Simulation summary

PbTiS3 (space group Pnma)
functional: DFT-r2SCAN
field gradient Vzz (Pb): -16.0 ×10²¹ V/m²
field gradient's asymmetry (Pb): 0.85
field gradient Vzz (Ti): -2.16 ×10²¹ V/m²
field gradient's asymmetry (Ti): 0.13
quadrupole coupling size (Ti): 12.9 MHz
highest NQR line (Ti): 2.75 MHz